Calculated properties

formula & space group & theory & E_form [eV/atom] \\
\hline
AgBe₄SbO₇ & P6₃mc, #186 & r2SCAN & -2.29 \\